Simulation summary

formula; space group; functional; calculated bandgap [eV]
Bi2InNaCs2; Ibam; HSE06; 0.78